Formula; Space group; Theory; Remark; Result
ordered GaAs₀.₇₅P₀.₂₅; P4̄3m; LDA; -; "unit cell volume 174.8 Å³; number of atoms in the cell 8"
Ba₂NaO₃; Immm; r²SCAN; -; "volume of the unit cell (Z = 2) 222.3 Å³; volume per atom 18.53 Å³"
Hg₂Li; P6/mmm; SevenNet-0 (machine-learned potential); -; unit cell volume (3 atoms) 69.04 Å³
As; Pm-3m; RPBE; -; "unit cell volume 20.82 Å³; number of atoms in the cell 1; volume per atom 20.82 Å³"
ZrTi7Se8; Cm; r²SCAN; -; conventional cell volume (32 atoms) 575.1 Å³
In₂Pt; I4/mcm; r²SCAN; -; "cell volume V 245.9 Å³; number of formula units Z 4"
AcGeIn; Cmcm; r²SCAN; -; unit-cell volume (12 atoms) 363.4 Å³
F₆NaTa; Fm3̄m; LDA; -; "unit cell volume 555.1 Å³; number of atoms in the cell 32"
ordered Cd₀.₅Zn₀.₅Te; R3m; PBEsol+U; -; "cell volume V (hexagonal axes, 12 atoms) 372.6 Å³; volume per atom 31.05 Å³"
Cu5Cd2Al; I4/mmm; r2SCAN+SOC; -; "unit cell volume (16 atoms) 222.1 Å³; volume per atom 13.88 Å³"
Cl₂N₂Pb₂Si; C2/m; GGA-PBE; doubtful; "volume of the unit cell 322.7 Å³; number of formula units Z 2"
Co2GaF7; P21/c; r2SCAN+U; -; unit cell volume (40 atoms) 459.6 Å³
AsS₂SeTl₃; Cm; r²SCAN; -; unit-cell volume (14 atoms) 399.8 Å³
Ga₃N₂P; P3m1; r²SCAN; -; unit cell volume (Z = 1) 84.37 Å³
BrLuS; Cmcm; r2SCANh; -; "volume of the unit cell 387.8 Å³; number of formula units Z 4"
Li4BeO3; Cccm; r²SCAN; -; unit-cell volume (Z = 4) 256.6 Å³
GaNbO4; C2/m; r²SCAN; -; "volume of the conventional unit cell 299.8 Å³; number of formula units Z 4; volume per atom 12.49 Å³"
Ag₄BaGa₂; Cmmm; r²SCAN; -; "volume of the unit cell 304.4 Å³; number of atoms in the cell 14"
RhTa₂V₃; R3̄m; AM05; -; conventional cell volume (hexagonal axes, 18 atoms) 263.9 Å³
Au₈NbS₁₆Sc₇; C2/m; r²SCAN; -; "cell volume 1437 Å³; number of atoms in the cell 64"
Cd₂GeSe₄; I4̄; HSE; -; "unit cell volume (14 atoms) 383.8 Å³; volume per atom 27.41 Å³"
Cs₃Cu₂₀Te₁₃; Fm3̄; r²SCAN; -; volume of the unit cell (144 atoms) 3260 Å³
ReSi₈W₃; P4/mmm; r²SCAN; -; "unit cell volume 159.7 Å³; number of formula units Z 1"
MoSSe; P6̄m2; PET-OMat-S+D3(BJ) (machine-learned potential); -; "cell volume 111.3 Å³; number of formula units Z 2"
brookite O₂Ti; -; r2SCAN+rVV10; -; "cell volume (24 atoms) 255.6 Å³; volume per atom 10.65 Å³"
Si₂SnZr₆; P4/mbm; r²SCAN; -; unit cell volume (72 atoms) 1478 Å³
Ca₂In₂NSr₂; I4₁/amd; r²SCAN; -; cell volume V (28 atoms) 770.3 Å³
FeNiSn₂; P6/mmm; MACE-MPA-0 (machine-learned potential); -; "cell volume (12 atoms) 211.9 Å³; volume per atom 17.66 Å³"
C₃GeSn₈; P3m1; r²SCAN; -; cell volume (12 atoms) 283.8 Å³
GaIn₂NSb₂; P3m1; MACE-MPA-0 (machine-learned potential); -; "unit cell volume 160.3 Å³; number of formula units Z 1"
BiGaNi₂; Pmn2₁; SevenNet-0 (machine-learned potential); -; "volume of the conventional unit cell 129.7 Å³; number of formula units Z 2"
In2TeSe; R3m; LDA; -; volume of the unit cell (hexagonal axes, 12 atoms) 371.5 Å³